Calculated properties

Within PBEsol, praseodymium gallium garnet (Pr3Ga5O12) is found to have an energy to promote an f electron to empty band states (Hubbard-I limit) of 4.7 eV. Within PBEsol, KAgF4 (No. 140) is found to have a K_0 of 26 GPa. Within HSE06, Na2TiO3 (No. 12) (remark: without LO-TO splitting) is found to have a highest phonon wavenumber at q = 0 (without LO–TO splitting) of 650 cm^-1. Within HSE06, LiV2ReO9 (No. 85) is found to have a magnetic moment per atom of 0.0 Bohr magnetons per atom. Within PBE, ScRh3B2 (No. 191) is found to have a mean atomic volume of 13 Å3/atom. Within r2SCAN, AgTiO(AsO4) (No. 33) is found to have a mean atomic volume of 14 Å3/atom. orthorhombic Nd2NiO4 (No. 64) was studied in r²SCAN+U, where its crystal density equals 7.44 g/cm3 and its ΔE vs. competing phases equals 29 meV/atom. VBrCl2 (No. 12) was studied in r2SCAN, where its crystal density equals 3.22 g/cm3 and its cohesive energy of the solid equals 3.63 eV/atom.